Computed values

Compound; Space group; measured; Functional; Remark; Result
calcium zirconium oxide CaZrO₃; Amm2; CaZrO3 (orthorhombic perovskite, Pnma): refractive index 2.06 (at 589 nm, greatest principal value); PBEsol; -; "lowest photon energy hν with α ≥ 10 μm⁻¹ 4.657 eV; reflectance (589 nm) 13.57 %; real part of the complex refractive index at 589 nm 2.166; optical constant k at λ = 589 nm 0.000; real part of the complex refractive index at 193 nm 2.287; optical constant k at λ = 193 nm 1.623"
Ba₂AgB₂S₆; C2/m; -; MACE-MPA-0 (machine-learned potential); without LO-TO splitting; ω_max(Γ) 754 cm^-1
cesium aluminum selenide CsAlSe₂; C2/c; -; r2SCAN+rVV10; -; formation energy -1.39 eV/atom
Fe2Co2Ni3; C2/m; -; r2SCAN; -; "spontaneous magnetization 1.73 T; P(E_F) -68 %"
K2NiF4-type Rb₂ZnF₄; -; -; r2SCAN; -; "electron density-of-states effective mass 0.49 m₀; effective density of states in the conduction band at 300 K 8.6e+18 cm⁻³; energy separation between the two lowest conduction bands 2.78 eV; effective hole mass 1.7 m₀; hole density-of-states effective mass 3.6 m₀; hole effective density of states (Nv) at 300 K 1.7e+20 cm⁻³"
AgIn6Sn; P-1; -; r2SCAN; -; "plasma frequency ω_p 5.90 eV; Fermi velocity v_F (rms) 9.47 ×10⁵ m/s; interconnect figure of merit ρλ 14.2 ×10⁻¹⁶ Ω m²; lowest Drude plasma frequency 5.56 eV; maximum plasma frequency 6.29 eV; electrical resistivity times electron mean free path (ρ·λ) for transport along the best axis 12.7 ×10⁻¹⁶ Ω m²"
intermetallic La₂CuGa; Fm-3m; -; r2SCAN; -; V/N 25.9 Å³ per atom
ZnInON; Pmc2₁; -; r2SCAN with spin–orbit coupling; The undoped crystal's own electrons and holes change the coefficient by 10 μV/K or more up to 10¹⁸ per cm³ at 300 K, up to 10¹⁹ at 600 K and up to 10²⁰ at 900 K, and the second set's often at heavier doping and lower temperature too. Those values, of which some even have their sign reversed, hang on the gap, and on giving electrons and holes the same relaxation time. r2SCAN usually makes a gap too narrow. HSE06 gives these bands a gap of 1.10 eV; "thermopower of the undoped material at 300 K assuming DOS-proportional scattering -236 μV/K; thermopower of the undoped material at 600 K assuming DOS-proportional scattering -108 μV/K; thermopower of the undoped material at 900 K assuming DOS-proportional scattering -76 μV/K"